Simulation summary

According to DFT (r2SCAN), In2PdY (Cmcm, orthorhombic) has a reflectance (450 nm) of 52 %, a reflectance (550 nm) of 51 %, a reflectance (633 nm) of 56 % and a reflectance (650 nm) of 57 %. At the DFT (r2SCAN) level, Sn3Au8La3 (Immm, orthorhombic) shows a volume of 23.1 Å³/atom. According to DFT (r2SCAN), Zn5Pd4Sr2 (Fmmm, orthorhombic) has a nearest neighbours (Pd–Zn) of 2.55 Å and a nearest neighbours (Sr–Pd) of 3.20 Å. According to HSE06+D3(BJ), C7H3ClN2O2 (P-1, triclinic) (under 1.5 GPa pressure) has a calculated band gap of 3.68 eV.